Simulation summary

Compound	Symmetry	Method	Remark	Result
CrSb3SeS7	R3m	r²SCAN+rVV10	another spin order may be lower	total magnetic moment 2.04 μB/formula unit
CoIn	Pm-3m	AM05	-	magnetic moment per formula unit 0.24 μB
monoclinic molybdenum(IV) oxide	-	revPBE+D3	-	net moment per formula unit 0.00 μB
Ti8Co5Ir3	I4/mmm	DFT-r2SCAN	another spin order may be lower	magnetic moment 7.11 μB/formula unit
W3Mn3B	Fd-3m	DFT-PBE	another spin order may be lower	total magnetic moment per formula unit 1.81 μB
HfMnCuRh	F-43m	DFT-HSE06	another spin order may be lower	net magnetic moment 4.81 μB per formula unit
Nb4As3Te2	R3m	optB86b-vdW	-	net moment 0.00 μB/formula unit
Cu3Ga3Te4Se2	C2	DFT-r2SCAN	-	magnetic moment per formula unit 0.00 μB
Te5O4F22	I41/a	r²SCAN+rVV10	-	magnetic moment per formula unit 0.00 μB
CsTlPdF6	Imma	DFT-r2SCAN	-	total magnetic moment per formula unit 0.00 μB
Ba3NiRuO6	C2/c	DFT-r2SCAN	-	net magnetic moment 0.00 μB per formula unit
Ag3NpF8	I4/mmm	r²SCAN+U	-	total magnetic moment per formula unit 2.00 μB